Simulation summary

r2SCAN run on FeCu5PtNi in Amm2 finished: cell volume V = 193.5 Å³, number of atoms in the cell = 16, volume per atom = 12.09 Å³
r2SCAN run on SrP3 in C2/m finished: cell volume (Z = 8) = 717.8 Å³, volume per atom = 22.43 Å³